{"formula": "S2Zr", "sg": "P21/c, No. 14", "xc": "PBEsol", "cell volume V (Z = 4) [Å³]": 238.2, "volume per atom [Å³]": 19.85}
{"formula": "AsPSb2Sc4", "sg": "P-3m1, No. 164", "xc": "r2SCAN+SOC", "cell volume V [Å³]": 180.1, "number of atoms in the cell": 8}
{"formula": "Ag6Cl8Mg", "sg": "Fm-3m, No. 225", "xc": "PBEsol", "cell volume V (Z = 4) [Å³]": 1277, "volume per atom [Å³]": 21.28}
{"formula": "MoIr", "sg": "R-3m", "xc": "RPBE", "cell volume V (hexagonal axes) [Å³]": 91.13, "number of atoms in the cell": 6}